Computed values

formula & space group & system & functional & result \\
\hline
Zr$_{3}$TiO$_{8}$ & P-43m & (001) biaxial strain, ε = +0.8% & r²SCAN & cell volume per atom 11.0 Å3/atom \\
CrCo$_{2}$Pt$_{3}$ & Cmmm & - & r²SCAN & bare plasma frequency ω$_{pl}$ 3.41 eV; rms band velocity at the Fermi level 3.41 ×10⁵ m/s; ρ$_{0λ}$ product 16.0 ×10⁻¹⁶ Ω m²; smallest intraband plasma frequency 2.73 eV; max. plasma freq. 3.99 eV; resistivity–mean free path product along the best axis 11.7 ×10⁻¹⁶ Ω m² \\